Calculated properties

[PBEsol + SOC] hexagonal Hf₃Cu₄Si₂ (P-62m): phonon energy ħω below which 50% of the resistivity ρ(77 K) arises = 14 meV
[r2SCAN meta-GGA] ZrGe (Pnma): phonon energy ħω below which 50% of the resistivity ρ(77 K) arises = 16 meV